| compound | space group | method | result | experiment |
|---|---|---|---|---|
| Sr2Au2Ge | C2/m | r2SCAN | Au 5d electron count per atom (filled states) 9.8; E_F-referenced center of mass of the occupied Au 5d partial DOS -4.55 eV; Ge 4s electron count per atom (filled states) 1.7; E_F-referenced center of mass of the occupied Ge 4s partial DOS -8.15 eV; Ge 4p electron count per atom (filled states) 3.7; E_F-referenced center of mass of the occupied Ge 4p partial DOS -2.08 eV | - |
| HP2-SiS2 | P2_1/c, no. 14 | r2SCAN | rigidity modulus 15.4 GPa; Young's modulus E 38.1 GPa; Poisson coefficient 0.24; theoretical density 2.24 g/cm³; bulk modulus B 23.4 GPa; universal anisotropy index (5G_V/G_R + K_V/K_R − 6) 1.6 | SiS2 (Ibam): density 2020 kg/m³ (298 K) |